With r2SCAN+rVV10, we obtain for neutral Mg on the Cu site (Mg(Cu)) in MgScCu2Ga2 [P-3m1, No. 164] (36-atom simulation cell) a DOS within ~0.4 eV of E_F of 0.376 states/eV per atom.